Compound; Symmetry; Method; Result
HgZnSeTe; R3m; Stillinger-Weber (force field); "volume of the conventional unit cell (hexagonal axes) 338.7 Å³; number of formula units Z 3"
Nd2Te3; Pnma; r2SCAN0; "volume of the conventional unit cell 657.0 Å³; number of formula units Z 4"
SrZnSi; P-6m2; GGA-PBEsol; volume of the conventional unit cell (3 atoms) 69.72 Å³
FePd; P4/nmm; r²SCAN; "volume of the conventional unit cell 54.92 Å³; number of formula units Z 2; volume per atom 13.73 Å³"
Mn3Co8Si5; Pm-3m; r²SCAN; volume of the conventional unit cell (16 atoms) 172.6 Å³
In2GaB6; R-3m; SG4; "volume of the conventional unit cell (hexagonal axes) 289.0 Å³; number of atoms in the cell 27"
CaAg2P2; I4/mmm; GGA-PBE; volume of the conventional unit cell (10 atoms) 193.9 Å³
RhAs3; Im-3; HSE06+D3; "volume of the conventional unit cell 582.7 Å³; number of formula units Z 8"